Computed values

Q: What does r2SCAN+rVV10 give for melt-quenched amorphous SiTiOx (Si:Ti = 86:14) (remark: a learned potential made the glass)?
A: The density ρ is 2.372 g cm⁻³, the tensile modulus is 62.384 GPa, the mean number of nearest neighbours around a cation is 4.020, the average nearest-neighbor bond length is 1.650 angstrom and the ΔE_f is -3.003 eV/atom.

Task: estimate the r2SCAN + spin-orbit coupling result for electron carriers in Cu2In2S3Se (C2) (remark: The undoped crystal's own electrons and holes change the coefficient by 10 μV/K or more up to 10¹⁸ per cm³ at 600 K and up to 10¹⁹ at 900 K, and the second set's often at heavier doping and lower temperature too. Those values hang on the gap, and on giving electrons and holes the same relaxation time. r2SCAN usually makes a gap too narrow. HSE06 gives these bands a gap of 1.09 eV).
Answer: maximum S²σ/τ at 900 K for abs(S) ≥ 100 μV/K 5.4 ×10¹⁰ W/(m K² s)

Task: estimate the DFT-r2SCAN result for Ca2Cu2Mg (C2/c).
Answer: optical reflectivity R at 450 nm 66 %, optical reflectivity R at 550 nm 77 %, optical reflectivity R at 633 nm 79 % and optical reflectivity R at 650 nm 80 %

Task: estimate the DFT-r2SCAN result for As2CaO6 (P-31m) (absolute temperature 300 K).
Answer: lattice component of thermal conductivity (κ_l) 17 W/m-K, κ_lat without phonon-isotope scattering 17 W/m-K, κ_lat (grain size 100 nm) 11 W/m-K, lattice contribution to the thermal diffusivity 6.8 mm²/s, volumetric heat capacity at constant volume 2.49 MJ/(m³ K) and heat-capacity-weighted phonon–phonon linewidth in per cent of frequency 0.86

Task: estimate the r2SCAN+rVV10 with HSE06 band edges result for the ZrSi(010) [Cmcm]/Rh2S3(100) [Pbcn] interface (remark: this method failed a lab check: a barrier's change between two metals on one substrate).
Answer: n-type barrier height 0.423 eV and p-type barrier height 0.722 eV

Q: What does DFT-r2SCAN give for Au4YZn (C2/m)?
A: The theoretical band gap with SOC is 0.00 eV.

Task: estimate the DFT-r2SCAN result for Zn3As2O6 (Pbam) (at 300 K).
Answer: cubic anharmonic force as a percentage of the harmonic force at classical thermal displacements 17, percentage contribution of four-phonon processes to the scattering of heat-carrying phonons 25 and percentage of lattice thermal conductivity from wave-like tunnelling 19

Q: What does DFT-PBEsol give for a FeMn(10-10) slab (P-3m1) (8.5-Å-thick slab) (remark: doubtful)?
A: The electronic DOS in a window of about ±0.2 eV centered on the Fermi energy is 1.317 states/eV per atom, the DOS spin polarization near E_F is 4.86 % and the maximum atom-resolved spin moment is 1.954 μB.

Task: estimate the r2SCAN, against HSE06's band edges result for Ta on W's site in monoclinic WO3 (P21/c).
Answer: donor ionization energy ΔE_D from the conduction band edge 1.90 eV, energy of the defect's acceptor level (E_VBM = 0) 1.00 eV and ionisation energy of the defect's deepest level with respect to the closer band edge 1.00 eV

Task: estimate the r2SCAN+rVV10 result for a TaB2(0001) [P6/mmm]/AlGaAs2(100) [P-4m2] [zincblende (110)] junction, lattice match 2.
Answer: shortest film–substrate distance 2.53 angstrom and interface dipole 0.644 eV

Task: estimate the DFT-r2SCAN result for Ag5Pd2Sr4 (P2/m).
Answer: interband ε_2 at 3 eV 5.8 and interband ε_2 at 5 eV 3.0

Task: estimate the r2SCAN+rVV10 with HSE06 band edges result for a film of NaCl(100) [Fm-3m] on ZnAl2Se4(001) [I-4], lattice match 2.
Answer: valence band step from the substrate to the film -3.81 eV and conduction band step from the substrate to the film -0.352 eV

Task: estimate the r2SCAN shifted to the HSE06 gap result for HfPtSn (F-43m).
Answer: long-wavelength refractive index 3.76, clamped-ion dielectric permittivity ε(∞) 14.1, n at 589 nm 4.56, direct absorption edge (α = 1 μm⁻¹) 2.46 eV, theoretical onset–gap separation (E_onset − E_gap) 1.24 eV and direct absorption edge (α = 10 μm⁻¹) 2.57 eV

Task: estimate the DFT-r2SCAN result for As2Ni7Pd2 (P-1).
Answer: DOS at E_F 0.69 per eV per atom

Task: estimate the r2SCAN + spin-orbit coupling result for BiSe2 (bismuth diselenide) (C2/m) (remark: The undoped crystal's own electrons and holes change the coefficient by 10 μV/K or more up to 10¹⁸ per cm³ at 600 K and up to 10¹⁹ at 900 K, and the second set's often at heavier doping and lower temperature too. Those values hang on the gap, and on giving electrons and holes the same relaxation time. r2SCAN usually makes a gap too narrow. HSE06 gives these bands a gap of 0.99 eV).
Answer: thermopower of the undoped material at 600 K assuming DOS-proportional scattering -522 uV/K and thermopower of the undoped material at 900 K assuming DOS-proportional scattering -345 uV/K

Task: estimate the DFT-r2SCAN result for GaIn2Sb3 (P3m1).
Answer: density ρ 5.555 g cm⁻³, mean nearest-neighbour distance 2.746 angstrom, a 4.538 angstrom, cell length c 11.14 angstrom and mean bond length between the Sb site and its 4 nearest neighbours 2.782 angstrom

Q: What does DFT-r2SCAN give for CuHfMoTi (F-43m)?
A: The unscreened intraband plasma energy is 4.50 eV, the lowest plasmon energy is 14.79 eV, the localised surface plasmon Q factor (−ε_1/ε_2) for 633 nm light is 0.14, the percentage of solar radiation absorbed by an opaque slab is 38 %, the luminous transmittance T_lum for a 10 nm thin film is 21 % and the average interband dielectric loss factor ε″ over the 800–2500 nm band is 52.

Task: estimate the G0W0 from r2SCAN (with r2SCAN's spin-orbit coupling added) result for wurtzite GaN (P63mc).
Answer: theoretical minimum direct band gap (G0W0+SOC) 3.50 eV and theoretical offset of the smallest direct gap above the band gap in G0W0 with SOC 0.00 eV

Task: estimate the r2SCAN+rVV10 result for Rb2YGaBr6 (P21/c).
Answer: average electron effective mass 0.96 m₀

Q: What does DFT-r2SCAN give for Al4Fe5 (I4/mmm)?
A: The DOS at E_F is 0.49 per eV per atom.

Q: What does DFT-r2SCAN give for Mg15O48RuTi16 (R3)?
A: The energy above the convex hull of competing phases is 43 meV/atom and the crystal binding energy relative to isolated atoms is 6.18 eV/atom.

Q: What does DFT-r2SCAN give for CoLaRhSn2 (P4/nmm)?
A: The average QTAIM atomic volume of La is 22.4 Å3, the average QTAIM atomic volume of Co is 17.2 Å3, the average QTAIM atomic volume of Rh is 21.3 Å3 and the average QTAIM atomic volume of Sn is 22.2 Å3.

Task: estimate the DFT-r2SCAN result for ScZnGa2 (Cmcm).
Answer: average interband dielectric loss factor ε″ over the 800–2500 nm band 33

Task: estimate the DFT-HSE06 result for Ce2O2S (P-3m1).
Answer: theoretical smallest direct band-gap energy E_g,dir 2.57 eV

Q: What does DFT-r2SCAN give for Ca2SSe (P4/mmm) (absolute temperature 600 K)?
A: The κ_lat (a axis) is 6.0 W/m-K, the b-direction phonon thermal conductivity k_ph is 6.0 W/m-K and the c-axis phonon thermal conductivity k_ph is 5.0 W/m-K.

Q: What does DFT (LDA) give for Sn4Ti6Zr (R-3m)?
A: The electronic DOS in a window of about ±0.4 eV centered on the Fermi energy is 1.089 states/eV per atom.

Q: What does DFT-r2SCAN give for a C2Cr2V(010) slab (Cmcm) (half a plane of C termination above half a plane of C and 2 Cr)?
A: The atom-projected moment m of the Cr atoms closest to the surface is 2.04 μB.

Q: What does mBEEF give for the (11-20) surface of BaSrPd2P2 (P-3m1) (8.3 Å film)?
A: The work function Φ is 3.38 eV.

Q: What does r2SCAN+rVV10 give for V6MnCo (Cmmm) (Cmmm order)?
A: The electronic DOS in a window of about ±0.4 eV centered on the Fermi energy is 0.837 states/eV per atom and the ΔE relative to the P4/mmm configuration is -0.336 meV/atom.

Q: What does DFT-r2SCAN give for a Ca2InPd3(0001) slab (R-3m) (half a plane of In termination above Ca)?
A: The work function Φ is 3.08 eV.

Task: estimate the DFT-r2SCAN result for CdNp2O9Rb3 (P-3m1).
Answer: first-neighbor distance r(Np–O) 1.97 angstrom, first-neighbor distance r(Cd–O) 2.32 angstrom and first-neighbor distance r(Rb–O) 3.01 angstrom

Q: What does DFT-r2SCAN give for F6HgKRb2 (P-1)?
A: The first-neighbor distance r(Hg–F) is 2.08 angstrom, the first-neighbor distance r(K–F) is 2.55 angstrom and the first-neighbor distance r(Rb–F) is 2.87 angstrom.